Computed values

Crystal; Theory; Result
Nb (100) grown on In2S3 (001); r²SCAN+rVV10; "shortest distance across 2.48 Å; interface dipole -1.31 eV"
ZrGe (110) grown on Zn2V2O7 (021); r²SCAN+rVV10; "shortest distance across 2.02 Å; interface dipole -1.65 eV"
MgAl2O4 (100) grown on Pb2ZrTiO6 (110) [perovskite (100)]; r²SCAN+rVV10; shortest distance across 1.80 Å
BaPd (010) grown on InI (001); r²SCAN+rVV10; "shortest distance across 2.68 Å; interface dipole -1.87 eV"
BiAlO3 (11-20) grown on Cu3TaS4 (110); r²SCAN+rVV10; shortest distance across 1.91 Å
CoSn (10-10) grown on AgAlO2 (11-20); r²SCAN+rVV10; "shortest distance across 1.96 Å; interface dipole 0.52 eV"
Pnma NiSi(111) on F-43m GaSb(100); r²SCAN+rVV10; "shortest distance across 2.37 Å; interface dipole 0.256 eV"
Ta (110) grown on HfS2 (0001); r²SCAN+rVV10; "shortest distance across 2.39 Å; interface dipole -0.19 eV"
Ta (110) grown on InAs (110); r²SCAN+rVV10; "shortest distance across 2.54 Å; interface dipole 0.410 eV"
Fm-3m Ag(110) on R-3c Al2O3(01-12), fit 2; r²SCAN+rVV10; "shortest distance across 2.33 Å; interface dipole 0.470 eV"
P4/mmm FePt(101) on P3221 SiO2(10-10); r²SCAN+rVV10; shortest distance across 1.84 Å
CrN (100) grown on SiC2N4 (100); r²SCAN+rVV10; "shortest distance across 1.71 Å; interface dipole -1.96 eV"